- YAu3Si2(100) slab [C2/m, #12], Si-terminated, with Au beneath: r2SCAN work function φ 4.23 eV